First-principles data

| Compound | Theory | Remark | Relaxed-ion inverse interface capacitance [m²/F] | Interface contribution to EOT (relaxed ions) [Å] |
|---|---|---|---|---|
| P-1 HfZrO4(001) on top of Fm-3m TaC(100) | r2SCAN+rVV10 | an idealized interface; this method failed its lab check | -0.7 | -0.2 |